- HgTeF$_{6}$ [No. 163]: r2SCAN meta-GGA valence-band separation E$_{v1}$ − E$_{v2}$ 0.52 eV
- C3H4N8O4 [P-1]: r2SCAN+rVV10 valence-band separation E$_{v1}$ − E$_{v2}$ 0.01 eV
- K3Pm2TbSe6 [C2/m]: r2SCAN+rVV10 valence-band separation E$_{v1}$ − E$_{v2}$ 0.00 eV
- Pa$_{2}$O$_{5}$ [No. 15]: r2SCAN meta-GGA valence-band separation E$_{v1}$ − E$_{v2}$ 0.41 eV
- RbSnBrCl$_{2}$ [No. 11]: r2SCAN+rVV10 valence-band separation E$_{v1}$ − E$_{v2}$ 0.00 eV
- Mg$_{3}$Sc$_{2}$UN$_{6}$ [No. 12]: r2SCAN meta-GGA valence-band separation E$_{v1}$ − E$_{v2}$ 0.14 eV
- C$_{16}$H$_{16}$HgN$_{2}$O$_{8}$S$_{2}$ [No. 2]: r2SCAN+rVV10 valence-band separation E$_{v1}$ − E$_{v2}$ 0.10 eV
- Mg$_{5}$P$_{8}$ [No. 12]: r2SCAN meta-GGA valence-band separation E$_{v1}$ − E$_{v2}$ 0.42 eV
- stishovite (SiO$_{2}$): r2SCAN meta-GGA valence-band separation E$_{v1}$ − E$_{v2}$ 0.80 eV
- CsK$_{2}$InCl$_{4}$ [No. 10]: r2SCAN+rVV10 valence-band separation E$_{v1}$ − E$_{v2}$ 1.26 eV
- NaTbS2 [R-3m]: r2SCAN meta-GGA valence-band separation E$_{v1}$ − E$_{v2}$ 0.00 eV
- MgAu$_{2}$F$_{8}$ [No. 14]: r2SCAN meta-GGA valence-band separation E$_{v1}$ − E$_{v2}$ 0.00 eV
- LiH$_{2}$As$_{3}$O$_{9}$ [No. 14]: r2SCAN meta-GGA valence-band separation E$_{v1}$ − E$_{v2}$ 0.00 eV
- Tl$_{6}$MgCl$_{8}$ [No. 225]: r2SCAN+rVV10 valence-band separation E$_{v1}$ − E$_{v2}$ 0.00 eV
- Cs2Pb(SeO3)2 [R-3m]: r2SCAN meta-GGA valence-band separation E$_{v1}$ − E$_{v2}$ 0.54 eV
- Sr$_{7}$HfN$_{6}$ [No. 60]: r2SCAN meta-GGA valence-band separation E$_{v1}$ − E$_{v2}$ 0.00 eV
- C21H16NOP [P-1]: r2SCAN+rVV10 valence-band separation E$_{v1}$ − E$_{v2}$ 0.06 eV
- C$_{30}$H$_{38}$O$_{6}$ [No. 2]: r2SCAN+rVV10 valence-band separation E$_{v1}$ − E$_{v2}$ 0.23 eV
- PdSCl4 [C2/c]: r2SCAN+rVV10 valence-band separation E$_{v1}$ − E$_{v2}$ 0.00 eV
- Cs2CaThS4 [P2/m]: r2SCAN+rVV10 valence-band separation E$_{v1}$ − E$_{v2}$ 0.13 eV
- ordered Sr$_{0.5}$Ca$_{0.5}$Te$_{2}$ [No. 125]: r2SCAN+rVV10 valence-band separation E$_{v1}$ − E$_{v2}$ 0.40 eV
- K$_{3}$IrO$_{3}$ [No. 194]: r2SCAN meta-GGA valence-band separation E$_{v1}$ − E$_{v2}$ 0.00 eV
- SrCaCdP$_{2}$ [No. 36]: r2SCAN+rVV10 valence-band separation E$_{v1}$ − E$_{v2}$ 0.00 eV
- Bi$_{6}$GeSe$_{10}$ [No. 166]: r2SCAN+rVV10 valence-band separation E$_{v1}$ − E$_{v2}$ 0.03 eV
- C$_{8}$H$_{9}$ClN$_{4}$O [No. 2]: r2SCAN+rVV10 valence-band separation E$_{v1}$ − E$_{v2}$ 0.08 eV
- CCl$_{2}$F$_{2}$ [No. 43]: r2SCAN+rVV10 valence-band separation E$_{v1}$ − E$_{v2}$ 0.00 eV
- Y$_{2}$Si(PO$_{4}$)$_{2}$(P$_{2}$O$_{7}$) [No. 18]: r2SCAN meta-GGA valence-band separation E$_{v1}$ − E$_{v2}$ 0.00 eV
- C$_{13}$H$_{13}$NOS [No. 7]: r2SCAN+rVV10 valence-band separation E$_{v1}$ − E$_{v2}$ 0.00 eV
- PbSbF$_{7}$ [No. 2]: r2SCAN+rVV10 valence-band separation E$_{v1}$ − E$_{v2}$ 0.56 eV
- RbPrSeS [No. 160]: r2SCAN+rVV10 valence-band separation E$_{v1}$ − E$_{v2}$ 0.00 eV
- Li$_{2}$Pt(OH)$_{6}$ [No. 14]: r2SCAN meta-GGA valence-band separation E$_{v1}$ − E$_{v2}$ 0.00 eV
- C$_{7}$H$_{6}$N$_{4}$ [No. 14]: r2SCAN+rVV10 valence-band separation E$_{v1}$ − E$_{v2}$ 0.00 eV